Computed values

Q: What does r2SCAN give for hexagonal Hf3Al3C5 [P6_3/mmc]?
A: The calculated energy band gap is 0.00 eV.

Q: What does r2SCAN give for monoclinic Ca4MgGa [C2/c]?
A: The Ca-3d N(E_F) per eV per Ca atom is 0.83, the Ga-4s N(E_F) per eV per Ga atom is 0.019 and the Ga-4p N(E_F) per eV per Ga atom is 0.96.

Q: What does PBEsol, with HSE06's band energies give for bct-BN (carriers: holes)?
A: The hole mobility μ_h along the most favorable axis, calculated with full matrix elements is 590 cm2/V·s, the basal-plane hole mobility (tetragonal, trigonal or hexagonal crystal) is 590 cm2/V·s, the μ_p ∥ c (uniaxial crystal) is 360 cm2/V·s, the weighted hole mobility μ(m*_DOS/m_e)^(3/2) is 1400 cm2/V·s, the hole momentum relaxation time is 250 fs and the abs(S) at n_h = 10¹⁸ cm⁻³ (same model) is 510 μV K⁻¹.

Q: What does r2SCAN+rVV10 give for monoclinic AgInZrTe3 [P2_1/m]?
A: The zz component of the Zr electric-field-gradient tensor in its principal axis system is -3.94 ×10²¹ V/m², the asymmetry parameter of the electric field gradient at Zr is 0.19, the magnitude of the Zr quadrupole coupling constant is 16.8 MHz and the highest-frequency Zr NQR line is 5.00 MHz.

Task: estimate the r2SCAN result for tetragonal Cu6ZnFe2Sn3S12 [I-4].
Answer: net magnetization 0.00 Bohr magnetons per atom

Task: estimate the Boltzmann equation in the hybrid HSE06 result for rhombohedral BaHf(BO3)2 [R-3] (temperature: 300).
Answer: average lattice thermal conductivity at 300 K from the Boltzmann transport equation (HSE06) 2.64 W m-1 K-1, LTC in the most thermally resistive direction at 300 K from the phonon Boltzmann equation at the HSE06 level 1.57 W m-1 K-1, ratio of largest to smallest principal lattice thermal conductivity at 300 K from the phonon Boltzmann equation at the HSE06 level 2.03, average phonon linewidth-to-frequency ratio at 300 K from the Boltzmann transport equation with HSE06 3.70 % and κ_C/(κ_P + κ_C) at 300 K (phonon BTE, HSE06) 10.74 %

Task: estimate the r2SCAN result for YCuS2 [P212121] (remark: signs depend on the cell's orientation).
Answer: electro-optic coefficient r63 2.07 pm/V, electro-optic coefficient r52 1.65 pm/V and electro-optic coefficient r41 0.69 pm/V

Q: What does r2SCAN give for a (100)-oriented surface of cubic Ba2TiNbO6 [Fm-3m] (outermost layer half a plane of Ba2O2, subsurface TiNbO4)?
A: The isotropic surface stress f (tensile positive) is 2.4 N/m.

Task: estimate the r2SCAN result for hexagonal Ba2Cu6P3 [P-62m].
Answer: nearest-neighbour bond length d(Cu–P) 2.27 Å and nearest-neighbour bond length d(Ba–Cu) 3.33 Å

Q: What does SevenNet-l3i5 (machine-learned potential) give for Ti3NbB4 [Cm]?
A: The bulk modulus is 210 GPa.

Q: What does r2SCAN give for Ca2FeAuN [P4/mmm]?
A: The nearest-neighbour bond length d(Fe–N) is 1.83 Å, the nearest-neighbour bond length d(Ca–N) is 2.51 Å and the nearest-neighbour bond length d(Ca–Au) is 3.11 Å.

Q: What does HSE12s give for a neutral strontium vacancy (V_Sr) (12-fold site) in triclinic SrYO [P-1] (supercell size: 36 atoms)?
A: The density of electronic states g(E) within roughly 0.4 eV on either side of the Fermi level is 0.628 states/eV per atom.

Q: What does r2SCAN give for a neutral copper vacancy (V_Cu) in hexagonal YCo3Cu2 [P6/mmm] (relative to the pure elements, supercell of 36 atoms)?
A: The formation energy E_f is 1.04 eV.

Q: What does r2SCAN give for cubic ordered Ba0.5Ca0.5Bi3 [Fm-3m]?
A: The net magnetization is 0.00 Bohr magnetons per atom.

Task: estimate the r2SCAN+U+rVV10 result for monoclinic Ni(SO4)2 [C2/m].
Answer: N_V (300 K) 6.7e+20 per cm³, ΔE to next VB (same spin) 0.08 eV and splitting between the highest spin-up and highest spin-down valence states 0.25 eV

Task: estimate the r2SCAN+rVV10 with HSE06 band edges result for LiGa(100)/Rb2S5(001) (remark: this method failed a lab check: a barrier's change between two metals on one substrate).
Answer: E_c − E_F at the interface 0.48 eV and E_F − E_v at the interface 2.28 eV